formula, space group, method, result
orthorhombic RbCu2VS4, Ama2, HSE, high-frequency dielectric constant 4.90; n 2.21; linear birefringence 0.282; sub-gap reflectivity R 0.143; electronic polarizability 24.8 Å³ per formula unit
rhombohedral Y3Mg2Sb3O14, R-3m, HSE, high-frequency dielectric constant 3.62; n 1.90; linear birefringence 0.003; sub-gap reflectivity R 0.097; electronic polarizability 29.6 Å³ per formula unit
ZrNb3O6, R-3, HSE, high-frequency dielectric constant 5.82; n 2.41; linear birefringence 0.030; sub-gap reflectivity R 0.171; electronic polarizability 20.7 Å³ per formula unit
half-Heusler titanium cobalt antimonide, -, HSE, high-frequency dielectric constant 17.0; n 4.13; linear birefringence 0.000; sub-gap reflectivity R 0.372; electronic polarizability 10.1 Å³ per formula unit
triclinic CuRuF6, P-1, PBEsol+U, high-frequency dielectric constant 3.25; ionic dielectric constant 3.09; n 1.80; linear birefringence 0.157; sub-gap reflectivity R 0.082; electronic polarizability 10.3 Å³ per formula unit
CuNb2O6, P-1, r2SCAN and HSE06, high-frequency dielectric constant 4.45; ionic dielectric constant 10.6; n 2.11; linear birefringence 0.256; sub-gap reflectivity R 0.127; electronic polarizability 14.3 Å³ per formula unit
monoclinic Ba3NF3, P2_1/m, HSE, high-frequency dielectric constant 3.34; n 1.83; linear birefringence 0.144; sub-gap reflectivity R 0.085; electronic polarizability 16.7 Å³ per formula unit
BiAlO3, R3m, HSE, high-frequency dielectric constant 5.09; n 2.26; linear birefringence 0.055; sub-gap reflectivity R 0.149; electronic polarizability 7.72 Å³ per formula unit
monoclinic Cs3NpO4(OH)2·3H2O, C2/c, HSE, high-frequency dielectric constant 2.63; n 1.62; linear birefringence 0.074; sub-gap reflectivity R 0.056; electronic polarizability 24.4 Å³ per formula unit
Ba4Ta2O9, P63/m, r²SCAN, high-frequency dielectric constant 3.63; ionic dielectric constant 13.4; n 1.91; linear birefringence 0.103; sub-gap reflectivity R 0.097; electronic polarizability 29.7 Å³ per formula unit
Ni2Mo3O8, P63mc, HSE, high-frequency dielectric constant 5.93; n 2.43; linear birefringence 0.462; sub-gap reflectivity R 0.174; electronic polarizability 21.1 Å³ per formula unit
monoclinic C2H6BaN8O4, C2/c, HSE, high-frequency dielectric constant 2.69; n 1.64; linear birefringence 0.212; sub-gap reflectivity R 0.059; electronic polarizability 17.9 Å³ per formula unit
monoclinic Pb4(CO3)Cl6·H2O, P2_1/m, r2SCAN and r2SCAN+rVV10, high-frequency dielectric constant 4.40; ionic dielectric constant 25.8; n 2.10; linear birefringence 0.078; sub-gap reflectivity R 0.126; electronic polarizability 40.0 Å³ per formula unit
monoclinic ZrSn(PO4)2, C2/m, HSE, high-frequency dielectric constant 3.31; n 1.82; linear birefringence 0.085; sub-gap reflectivity R 0.084; electronic polarizability 17.5 Å³ per formula unit
tetragonal In2Te2Se, I4_1md, r2SCAN and r2SCAN+rVV10, high-frequency dielectric constant 6.02; ionic dielectric constant 2.82; n 2.45; linear birefringence 0.097; sub-gap reflectivity R 0.177; electronic polarizability 29.9 Å³ per formula unit
monoclinic CaSi7N10, Pc, r²SCAN, high-frequency dielectric constant 3.87; ionic dielectric constant 9.28; n 1.97; linear birefringence 0.020; sub-gap reflectivity R 0.106; electronic polarizability 24.9 Å³ per formula unit